Calculated properties

r2SCAN gives Zn5Pd2La (space group Immm) an EFG Vzz (La) of 11.2 ×10²¹ V/m², an EFG asymmetry (La) of 0.55, a La quadrupolar coupling constant CQ (absolute value) of 55.9 MHz, a La NQR frequency ν_NQR (highest line) of 11.6 MHz, an EFG Vzz (Pd) of 2.62 ×10²¹ V/m² and an EFG asymmetry (Pd) of 0.72.
r2SCAN predicts that Al7Ag2La2Ca (space group R-3m) has an EFG Vzz (Ca) of 1.21 ×10²¹ V/m², an EFG asymmetry (Ca) of 0.00, a Ca quadrupolar coupling constant CQ (absolute value) of 1.19 MHz, a Ca NQR frequency ν_NQR (highest line) of 0.256 MHz, an EFG Vzz (La) of -1.67 ×10²¹ V/m² and an EFG asymmetry (La) of 0.00.
r2SCAN predicts that Fr3HSe2O8 (space group Cm) has an EFG Vzz (H) of 1.53 ×10²¹ V/m², an EFG asymmetry (H) of 0.30, a H quadrupolar coupling constant CQ (absolute value) of 0.106 MHz and a H NQR frequency ν_NQR (highest line) of 0.087 MHz.
r2SCAN gives BaSrAuGeSi2 (space group Fmmm) an EFG Vzz (Ba) of -3.65 ×10²¹ V/m², an EFG asymmetry (Ba) of 0.43, a Ba quadrupolar coupling constant CQ (absolute value) of 20.8 MHz, a Ba NQR frequency ν_NQR (highest line) of 10.7 MHz, an EFG Vzz (Sr) of -1.81 ×10²¹ V/m² and an EFG asymmetry (Sr) of 0.12.
r2SCAN predicts that CuCa2 (space group C2/m) has an EFG Vzz (Cu) of -2.22 ×10²¹ V/m², an EFG asymmetry (Cu) of 0.94, a Cu quadrupolar coupling constant CQ (absolute value) of 11.8 MHz and a Cu NQR frequency ν_NQR (highest line) of 6.73 MHz.
r²SCAN+rVV10 gives C16H12F4N2O3S (space group P-1) an EFG Vzz (S) of 15.6 ×10²¹ V/m², an EFG asymmetry (S) of 0.46, a S quadrupolar coupling constant CQ (absolute value) of 26.1 MHz and a S NQR frequency ν_NQR (highest line) of 13.5 MHz.
r²SCAN+U predicts that EuMn2O3 (space group P-3m1) has an EFG Vzz (Eu) of -16.3 ×10²¹ V/m², an EFG asymmetry (Eu) of 0.00, a Eu quadrupolar coupling constant CQ (absolute value) of 355 MHz, a Eu NQR frequency ν_NQR (highest line) of 107 MHz, an EFG Vzz (Mn) of 1.59 ×10²¹ V/m² and an EFG asymmetry (Mn) of 0.00.
r²SCAN+rVV10 predicts that ZrMnSe4 (space group C2/m) has an EFG Vzz (Mn) of 1.29 ×10²¹ V/m², an EFG asymmetry (Mn) of 0.92, a Mn quadrupolar coupling constant CQ (absolute value) of 10.3 MHz, a Mn NQR frequency ν_NQR (highest line) of 2.76 MHz, an EFG Vzz (Zr) of -2.45 ×10²¹ V/m² and an EFG asymmetry (Zr) of 0.26.
r2SCAN predicts that TiSiAs (space group P4/nmm) has an EFG Vzz (As) of 6.09 ×10²¹ V/m², an EFG asymmetry (As) of 0.00, an As quadrupolar coupling constant CQ (absolute value) of 45.8 MHz and an As NQR frequency ν_NQR (highest line) of 22.9 MHz.
r2SCAN gives Nb12TaSb3 (space group Pmmm) an EFG Vzz (Ta) of -5.24 ×10²¹ V/m², an EFG asymmetry (Ta) of 0.15, a Ta quadrupolar coupling constant CQ (absolute value) of 402 MHz and a Ta NQR frequency ν_NQR (highest line) of 85.9 MHz.
r²SCAN+rVV10 gives Cu2Ba3As4 (space group C2/m) an EFG Vzz (Cu) of -6.02 ×10²¹ V/m², an EFG asymmetry (Cu) of 0.93, a Cu quadrupolar coupling constant CQ (absolute value) of 32.0 MHz and a Cu NQR frequency ν_NQR (highest line) of 18.2 MHz.
r2SCAN predicts that NiY2Te (space group Cmcm) has an EFG Vzz (Ni) of 4.49 ×10²¹ V/m², an EFG asymmetry (Ni) of 0.80, a Ni quadrupolar coupling constant CQ (absolute value) of 17.6 MHz, a Ni NQR frequency ν_NQR (highest line) of 9.68 MHz, an EFG Vzz (Te) of 3.46 ×10²¹ V/m² and an EFG asymmetry (Te) of 0.41.
r²SCAN+U predicts that NiPbSr3O6 (space group R-3c) has an EFG Vzz (Ni) of 0.82 ×10²¹ V/m², an EFG asymmetry (Ni) of 0.00, a Ni quadrupolar coupling constant CQ (absolute value) of 3.20 MHz, a Ni NQR frequency ν_NQR (highest line) of 1.60 MHz, an EFG Vzz (O) of 6.91 ×10²¹ V/m² and an EFG asymmetry (O) of 0.47.
r2SCAN gives Ga2Au6Ag (space group Amm2) an EFG Vzz (Ag) of -4.58 ×10²¹ V/m², an EFG asymmetry (Ag) of 0.28, an EFG Vzz (Ga) of 2.84 ×10²¹ V/m², an EFG asymmetry (Ga) of 0.84, a Ga quadrupolar coupling constant CQ (absolute value) of 11.7 MHz and a Ga NQR frequency ν_NQR (highest line) of 6.51 MHz.
r2SCAN predicts that BaGe (barium monogermanide) (space group Cmcm) has an EFG Vzz (Ba) of 3.11 ×10²¹ V/m², an EFG asymmetry (Ba) of 0.10, a Ba quadrupolar coupling constant CQ (absolute value) of 17.7 MHz, a Ba NQR frequency ν_NQR (highest line) of 8.87 MHz, an EFG Vzz (Ge) of -12.1 ×10²¹ V/m² and an EFG asymmetry (Ge) of 0.77.
r2SCAN predicts that Sn2Pd9La (space group P4/mmm) has an EFG Vzz (La) of -1.02 ×10²¹ V/m², an EFG asymmetry (La) of 0.00, a La quadrupolar coupling constant CQ (absolute value) of 5.07 MHz, a La NQR frequency ν_NQR (highest line) of 1.09 MHz, an EFG Vzz (Sn) of -2.02 ×10²¹ V/m² and an EFG asymmetry (Sn) of 0.00.